Computed values

At the HSE level, C14H14N4O6 in P-1 shows a computed direct gap Eg^dir of 3.48 eV and a computed energy gap including spin-orbit interaction of 3.43 eV. At the r²SCAN level, La2Pd4Ga3 in Cmce shows a formation energy from the elements of -0.8 eV atom⁻¹. At the r²SCAN+rVV10 level, F-43m AlAs(100) on P3121 Te(10-10) shows a work of separation W_sep of 1.19 J m-2, a shortest interatomic distance across the interface of 2.59 Å and an interface dipole potential step ΔV of 1.07 eV. At the r²SCAN level, BaRhSn2 in Cmcm shows a number of electrons in occupied 5p states per Ba atom of 6.0, an EF-referenced center of mass of the occupied Ba 5p partial DOS of -13.89 eV, a number of electrons in occupied 4d states per Rh atom of 8.6, an EF-referenced center of mass of the occupied Rh 4d partial DOS of -2.20 eV, a number of electrons in occupied 5s states per Sn atom of 1.5 and an EF-referenced center of mass of the occupied Sn 5s partial DOS of -7.31 eV.